NaPr4N2I7 (Pna21) by r²SCAN+rVV10 -> mean Bader charge (Na) 0.86 e, mean Bader charge (Pr) 1.92 e, mean Bader charge (N) -1.72 e, mean Bader charge (I) -0.73 e